DFT results

| crystal | symmetry | functional | heat of formation [eV per atom] |
|---|---|---|---|
| Tl3Cs2I4Br | C2/m | PET-MAD-S 1.6+D3(BJ) (machine-learned potential) | -1.4 |
| Ba3Ti3O12B2 | P31m | r²SCAN | -3.2 |
| Mg2CaF6 | C2/m | r²SCAN | -3.9 |
| Cu6PtPd3 | P2_1/m | r²SCAN | -0.1 |
| K3O(NO2) | I4cm | r²SCAN | -1.1 |
| SnMg2F6 | P-31m | r²SCAN+rVV10 | -3.4 |
| Pd8Sc2P | Immm | r²SCAN | -0.7 |
| FeTa3 | Pm-3n | r²SCAN | 0.0 |
| Fe6YbGe6 | P6/mmm | r²SCAN | -0.2 |
| CdSnSb2 | I-42d | r²SCAN+rVV10 | -0.1 |
| Bi2Te | P-3m1 | DFT-LDA | -0.1 |
| AgRhTi4 | P4/mmm | r²SCAN | -0.4 |